{"formula": "As substituting for Si at the MoSi2(110)/Si(111) interface", "case": "1.95×10¹⁴/cm²", "xc": "HSE06", "remark": "an idealized interface; the same calculation in r2SCAN failed its lab check", "electron Schottky barrier height [eV]": 0.23, "φ_B,p [eV]": 0.92}
{"formula": "VRh on 3C-SiC(110)", "xc": "r2SCAN with HSE06 band edges", "remark": "this method failed its lab check", "E_c − E_F at the interface [eV]": 0.47, "E_F − E_v at the interface [eV]": 1.76}
{"formula": "hexagonal Co (0001)/GaP (111)B interface", "xc": "r2SCAN+rVV10 with HSE06 band edges", "remark": "this method failed a lab check: a barrier's change between two metals on one substrate", "E_c − E_F at the interface [eV]": 1.27, "E_F − E_v at the interface [eV]": 0.945}
{"formula": "CoSi2 on BP(110)", "xc": "r2SCAN with HSE06 band edges", "remark": "this method failed a lab check: a barrier's change between two contacts on one III–V crystal; this method failed a lab check: a barrier's change between two nitrides or other such compounds on Si or Ge", "E_c − E_F at the interface [eV]": 1.20, "E_F − E_v at the interface [eV]": 0.746}
{"formula": "Ir (111)/LiF (001) interface", "xc": "r2SCAN+rVV10 with HSE06 band edges", "E_c − E_F at the interface [eV]": 7.44}
{"formula": "a-Zr0.8La0.2O1.9/GaN stack", "xc": "r2SCAN with hybrid band edges", "remark": "a learned potential made the glass; this method failed a lab check: barrier for electrons", "CBO (insulator relative to the semiconductor) [eV]": 1.39}
{"formula": "MnAl (101)/monoclinic Al2O3 (100) interface, coincidence cell 2", "xc": "r2SCAN+rVV10 with HSE06 band edges", "remark": "this method failed a lab check: a barrier's change between two metals on one substrate", "E_c − E_F at the interface [eV]": 2.54, "E_F − E_v at the interface [eV]": 4.10}
{"formula": "Ag (001)/CeO2 (110) interface", "xc": "r2SCAN+rVV10 with HSE06 band edges", "E_c − E_F at the interface [eV]": 1.08}
{"formula": "YZn (111)/SrCaSn (001) interface", "xc": "r2SCAN+rVV10 with HSE06 band edges", "remark": "this method failed a lab check: a barrier's change between two metals on one substrate", "E_c − E_F at the interface [eV]": 0.403, "E_F − E_v at the interface [eV]": 0.216}
{"formula": "Co(0001) on KCl(110) (rock salt structure)", "xc": "r2SCAN+rVV10 with HSE06 band edges", "E_c − E_F at the interface [eV]": 2.48}
{"formula": "Y (0001)/LiTaO3 (10−10) interface", "xc": "r2SCAN+rVV10 with HSE06 band edges", "E_c − E_F at the interface [eV]": 0.54}
{"formula": "Ni2Si on Si (110), with Pd segregated at the interface", "xc": "r2SCAN with HSE06 band edges", "remark": "this method failed its lab check", "E_c − E_F at the interface [eV]": 0.52, "E_F − E_v at the interface [eV]": 0.60}
{"formula": "TiSb2 (110)/BaCu2O2 (100) interface", "xc": "r2SCAN+rVV10 with HSE06 band edges", "remark": "this method failed a lab check: a barrier's change between two metals on one substrate", "E_c − E_F at the interface [eV]": 0.60, "E_F − E_v at the interface [eV]": 1.99}
{"formula": "monolayer α-In2Se3 (tetrahedral In down) on As(0001)", "xc": "r2SCAN+rVV10 with HSE06 band edges", "remark": "this method failed a lab check: a barrier's change between two contacts, against spectra", "E_c − E_F at the interface [eV]": 0.716, "E_F − E_v at the interface [eV]": 0.821}
{"formula": "CoPt on α-Ga2O3 (0001)", "xc": "r2SCAN with HSE06 band edges", "remark": "this method failed its lab check", "E_c − E_F at the interface [eV]": 1.86, "E_F − E_v at the interface [eV]": 2.77}
{"formula": "I4/mcm Ta2Si(101) on P-3m1 Sm2O2Se(01-11)", "xc": "r2SCAN+rVV10 with HSE06 band edges", "remark": "this method failed a lab check: a barrier's change between two metals on one substrate; 4f levels left out", "E_c − E_F at the interface [eV]": 1.16, "E_F − E_v at the interface [eV]": 1.81}
{"formula": "GdB6 on GaN (10-10)", "xc": "r2SCAN with HSE06 band edges", "remark": "this method failed its lab check; 4f levels left out", "E_c − E_F at the interface [eV]": 0.71, "E_F − E_v at the interface [eV]": 2.44}
{"formula": "TiB on 3C-SiC (001)", "xc": "r2SCAN with HSE06 band edges", "remark": "this method failed its lab check", "E_c − E_F at the interface [eV]": 0.20, "E_F − E_v at the interface [eV]": 2.02}
{"formula": "MoNi3 on AlGaN2 (10-10)", "xc": "r2SCAN with HSE06 band edges", "remark": "this method failed its lab check", "E_c − E_F at the interface [eV]": 1.98, "E_F − E_v at the interface [eV]": 2.20}
{"formula": "V3Ir on GaN(0001)", "xc": "r2SCAN with HSE06 band edges", "remark": "this method failed its lab check", "E_c − E_F at the interface [eV]": 1.11, "E_F − E_v at the interface [eV]": 2.04}
{"formula": "Y on O-terminated diamond (111)", "xc": "r2SCAN with HSE06 band edges", "remark": "this method failed its lab check", "E_c − E_F at the interface [eV]": 4.29, "E_F − E_v at the interface [eV]": 1.01}
{"formula": "a-Y0.9La0.1O1.29N0.14/SiGe stack", "xc": "r2SCAN with hybrid band edges", "remark": "a learned potential made the glass; this method failed its lab check", "CBO (insulator relative to the semiconductor) [eV]": 1.751, "VBO (barrier for holes) [eV]": 1.691}
{"formula": "NiGe on Ge(110)", "xc": "r2SCAN with HSE06 band edges", "E_c − E_F at the interface [eV]": 0.566, "E_F − E_v at the interface [eV]": 0.0869, "measured": "NiGe on Ge: Schottky barrier for electrons = 0.5 eV (single crystal, (100) face, n-type, apparent barrier, ideality factor 1.49, I-V), Schottky barrier for holes = 0.49 eV (film, 298 K, sulfur-segregated interface, approximate, I-V thermionic emission)"}
{"formula": "Pt3Ga on O-terminated diamond (001)", "xc": "r2SCAN with HSE06 band edges", "remark": "this method failed its lab check", "E_c − E_F at the interface [eV]": 3.78, "E_F − E_v at the interface [eV]": 1.52}